First-principles data

compound	symmetry	method	remark	magnetic moment per formula unit [μB]
LiNiP	P4/nmm	r2SCAN+rVV10	-	0.00
C10H14N8NiO2	C2/m	r2SCAN+rVV10	-	2.00
K2Hf3O6(O2)	P21/m	hybrid DFT (HSE06)	-	0.00
FeNiP	P-62m	AM05+SOC	other calculations of this phase find no net moment	1.26
Co2PtNi3	P3m1	TASK	another spin order may be lower	6.31
Rb3FeS3	Cmce	DFT (r2SCAN)	-	0.00
Sc6Mg2N	Fm-3m	DFT (PBEsol)	-	0.00
GdFe2Ni3	P6/mmm	DFT (PBE)	-	0.56
Lu2H2TeSe	Pmc2_1	rev-vdW-DF2	-	0.00
lanthanum sulfide bromide	P2_1/c	r2SCAN+D4	-	0.00
zinc azide	C2	DFT (r2SCAN)	-	0.00
MnIr3	P2/m	DFT (LDA)	-	0.00
Rh7Pt5	C2/m	DFT (r2SCAN)	the magnetic order is undecided	2.97
SbI2F	P-1	r2SCAN+rVV10	-	0.00
chromium tritelluride	P-31m	r2SCAN+rVV10	-	0.00
Tm3PbGe	Pm-3m	MVS	another spin order may be lower	5.14
manganese arsenide	P6_3/mmc	DFT (r2SCAN)	-	3.06
Na3In3IrO8	R-3m	DFT (r2SCAN)	-	1.00
EuPSO7	P1	DFT (r2SCAN)	the magnetic order is undecided	6.0
CuMgSiPN4	I-4	DFT (r2SCAN)	-	0.00
Ca2GeSiN4	Cm	r2SCANh	-	0.00
neptunium antimonide	Fm-3m	DFT (r2SCAN)	-	3.97
AuAlSi2	P3m1	DFT (r2SCAN)	-	0.00
Bi3AlO6	Cc	r2SCANh	-	0.00
Na2CuO2	Immm	DFT (r2SCAN)	the magnetic order is undecided	1.0
ZnGa2SnP4	I-4	r2SCANh	-	0.00
NaTl2AlF6	Fm-3m	DFT (r2SCAN)	-	0.00
cubic perovskite CaVO3	-	r2SCAN+rVV10	another spin order may be lower	0.97
La2PtSi2	C2/m	DFT (PBEsol)	-	0.00
RuSi2P2	Cc	DFT (r2SCAN)	-	0.00
DyAg2In	Fm-3m	DFT (PBEsol)	other calculations of this phase find no net moment	4.77
Ta2FeCo2	Immm	WC	another spin order may be lower	1.99